Computed values

compound  space group  system  functional  remark  result
TlAgZn7Be7S16  Cm  -  r2SCANh  -  computed band gap with SOC 2.04 eV; ΔE vs. competing phases 70 meV atom⁻¹
tetragonal Ga₄PdCr₆  P4/mmm, no. 123  -  r2SCAN  -  maximum on-site magnetic moment 3.20 Bohr magnetons; J_s 0.00 T; spin polarization ratio at the Fermi energy (absolute value) 0.00 %
monoclinic Fe₇Si₂O₁₂  C2/c, no. 15  -  HSE06  -  largest magnitude of the magnetisation integrated over one Fe-centred atomic sphere 3.89 Bohr magnetons; largest magnitude of the magnetisation integrated over one O-centred atomic sphere 0.13 Bohr magnetons
triclinic Sb₂F₁₃  P-1, no. 2  -  r2SCAN+rVV10  -  44 component of the elastic stiffness tensor in Voigt notation 9.4 GPa; 55 component of the elastic stiffness tensor in Voigt notation 11.0 GPa; 66 component of the elastic stiffness tensor in Voigt notation 4.2 GPa; 14 component of the elastic stiffness tensor in Voigt notation 4.3 GPa; 15 component of the elastic stiffness tensor in Voigt notation -1.5 GPa; 16 component of the elastic stiffness tensor in Voigt notation 0.6 GPa
tetragonal ordered FeGa₀.₅Al₀.₅  I4/mmm, no. 139  -  r2SCAN  -  maximum on-site magnetic moment 2.32 Bohr magnetons; J_s 0.00 T; spin polarization ratio at the Fermi energy (absolute value) 0.00 %; energetic preference for ferromagnetism over the lowest-lying alternative ordering -10 meV per magnetic atom
ZnSc2S4  Fd-3m  -  LAK  -  atomic volume 21.2 A^3/atom
hexagonal NH₄VBr₃  P6₃, no. 173  -  r2SCAN+U+rVV10 shifted to the HSE06 gap  -  direct absorption onset at α = 1 μm⁻¹ 4.22 eV; computed energy difference ΔE (absorption onset minus band gap) 0.10 eV; direct absorption onset at α = 10 μm⁻¹ 5.12 eV; α at 589 nm (direct transitions only) 0.00 per μm; η_max of an ideal 0.5 μm thick solar cell (direct transitions only) 0.0 %
hexagonal barium chloroarsenate  P6₃/m, no. 176  -  r2SCAN  -  B/G 2.04; longitudinal sound velocity 4.46 km s⁻¹; speed of sound (transverse waves) 2.43 km s⁻¹; mean sound velocity v_m 2.71 km s⁻¹; θ_D 308 K; κ_ph,min 0.76 W/mK
orthorhombic TmCsSiS₄  P2₁2₁2₁, no. 19  (001) face, terminated by Cs over S, from the bulk band edges  r2SCAN+rVV10  4f levels left out  E_vac − E_CBM 0.53 eV
tetragonal Ga₃Co₂Fe  P4/mmm, no. 123  biaxially strained by +3% in the (001) plane, cell otherwise fixed  r2SCAN  -  computed E_gap 0.00 eV
DyPd2Ge  Pnma  -  r2SCAN  -  L* (CIELAB colour) 78; CIELAB red-green coordinate a* -2; b* 6; C* 7
tetragonal Pd₄NiCoFe₂P₄  I-42m, no. 121  -  PBEsol  -  enthalpy of formation -0.67 eV per atom
hexagonal Ni₂ScSi  P6₃/mmc, no. 194  -  r2SCAN  -  maximum ρλ over the transport axes 22.2 ×10⁻¹⁶ Ω m²
Nb3In0.5Bi0.5  Pm-3n  random alloy  r2SCAN  -  alloy formation energy relative to the end members 7.9 meV atom⁻¹; Ω (regular solution model) 0.126 eV per shared site; ρ 9.63 g/cm^3; relative volume deviation from Vegard's law 0.4 %
PdBi  Cmc21  -  r2SCAN  -  magnetic moment per atom 0.00 μ_B/atom
TiZr4S3Se7  P3m1  -  HSE06+D3(BJ)  -  computed direct band gap 0.847 eV
orthorhombic TiSbS₃  Pnma, no. 62  -  r2SCAN+rVV10  -  principal EFG component V_zz at the Ti site -3.79 ×10²¹ V/m²; η of the EFG at Ti 0.06; absolute value of the nuclear quadrupole coupling constant of titanium 22.6 MHz; highest Ti NQR frequency 4.84 MHz; principal EFG component V_zz at the Sb site -22.4 ×10²¹ V/m²; η of the EFG at Sb 0.25
Nb4Te5S3  Cm  -  PET-OMat-S (machine-learned potential)  doubtful: it includes the strain energy of another functional's geometry  enthalpy of formation -0.66 eV per atom
tetragonal Pd₂YSr  P4/mmm, no. 123  -  r2SCAN  -  11 component of the elastic stiffness tensor in Voigt notation 107 GPa; 12 component of the elastic stiffness tensor in Voigt notation 42.7 GPa; 13 component of the elastic stiffness tensor in Voigt notation 35.4 GPa; 33 component of the elastic stiffness tensor in Voigt notation 110 GPa; 44 component of the elastic stiffness tensor in Voigt notation 19.0 GPa; 66 component of the elastic stiffness tensor in Voigt notation 25.9 GPa
monoclinic Ta₄Bi₅NaO₁₈  Cm, no. 8  -  r2SCAN  -  ΔE_hull 0.0 meV atom⁻¹; atomisation energy per atom 5.72 eV per atom; ρ 9.12 g/cm^3; E_form (SOC) -2.225 eV per atom
orthorhombic ThRb₅F₉  Cmc2₁, no. 36  -  r2SCAN  -  principal EFG component V_zz at the Th site -16.3 ×10²¹ V/m²; η of the EFG at Th 0.32; absolute value of the nuclear quadrupole coupling constant of thorium 1225 MHz; highest Th NQR frequency 360 MHz
orthorhombic NbClF₈  Pcca, no. 54  -  HSE06  -  computed smallest valence-to-conduction band separation at the same k-point 5.55 eV; computed band gap with SOC 5.55 eV
Rb4H2ClF  P2/m  -  r2SCAN+rVV10  -  splitting of the top two valence bands 0.43 eV
tetragonal Co₂YP₂  I4/mmm, no. 139  -  r2SCAN  -  atomic volume 13.7 A^3/atom
orthorhombic Au₂BaSiSe₄  C222₁, no. 20  -  r2SCAN+rVV10  without LO-TO splitting  ω_max(Γ) 415 1/cm
tetragonal Al₂SeS₂  I4₁md, no. 109  -  r2SCAN  -  phononic thermal conductivity κ_ph parallel to the crystallographic a axis at 300 K from the BTE at the r2SCAN level 5.43 W/mK; b-axis lattice thermal conductivity at 300 K from the Boltzmann transport equation with r2SCAN 5.43 W/mK; phonon thermal conductivity along the c axis at 300 K from r2SCAN Boltzmann transport calculations 5.52 W/mK; mean free path above which phonons carry half of the heat at 300 K (Boltzmann transport, r²SCAN) 168.8 nm; mean κ_lat at 300 K with no phonon–isotope scattering (r2SCAN phonon BTE) 5.55 W/mK; relative weight of four-phonon processes in the scattering of heat-conducting phonons at 300 K (r2SCAN Boltzmann transport) 13.8 %
amorphous nickel-tungsten-boron-phosphorus (40 at.% Ni, 30 at.% W, 20 at.% B and 10 at.% P)  -  -  r2SCAN  a learned potential made the glass; this method failed its lab check  total thermal conductivity λ at T = 600 K 8.58 W/mK
orthorhombic SnY  Cmcm, no. 63  -  r2SCAN  -  ħω_p 3.26 eV; RMS Fermi velocity 4.88 ×10⁵ m/s; product of resistivity and mean free path 23.8 ×10⁻¹⁶ Ω m²; smallest principal plasma frequency 2.47 eV; maximum plasma frequency 4.12 eV; resistivity × MFP along the best axis 16.6 ×10⁻¹⁶ Ω m²
Zr4InAl  P-6m2  -  PET-OMat-S (machine-learned potential)  -  C44 50.12 GPa; Poisson's ratio from the Hill-averaged bulk and shear moduli 0.285; polycrystalline P-wave velocity 5.057 km s⁻¹; isotropic aggregate V_S 2.772 km s⁻¹; Θ_D (elastic) 330.3 K
tetragonal Ni₂MgO₄  I4₁/a, no. 88  alternating spin-up and spin-down (001) planes  PBEsol  -  lattice constant a 5.853 Å; cell length c 8.043 Å; ρ 4.957 g/cm^3; mean nearest-neighbor separation 1.882 Å
RaSr2(O2)3  C2/m  -  r2SCAN  -  computed E_gap 3.15 eV
tetragonal Co₂RuScC  P4/mmm, no. 123  +1% (001) biaxial strain  HSE06  doubtful  minimum optical phonon frequency ω_min at the Γ point (imaginary modes negative) 159.7 1/cm